First-principles data

r²SCAN predicts that Ga2ScMg (P4/mmm) has a volume of the unit cell (Z = 1) of 71.76 Å³.